monoclinic KTl$_{3}$(SeO$_{3}$)$_{2}$ (C2/m) by DFT-r2SCAN -> hole mass (at 2° from the normal to the ab plane) 0.76 m_e, hole mass (at 2° from a) 1.8 m_e, hole mass (along b) 6.0 m_e
K2Se5 (P212121) by r²SCAN+rVV10 -> hole mass (along a) 1.8 m_e, hole mass (along b) 3.4 m_e, hole mass (along c) 14 m_e
monoclinic copper scandium selenide CuScSe$_{2}$ (C2/m) by DFT-r2SCAN -> hole mass (at 7° from the normal to the ab plane) 0.41 m_e, hole mass (at 7° from a) 0.60 m_e, hole mass (along b) 1.1 m_e
CuF6FrV (Imma, #74) by r²SCAN+U -> hole mass (along b) 2.9 m_e, hole mass (along c) 12 m_e, hole mass (along a) 28 m_e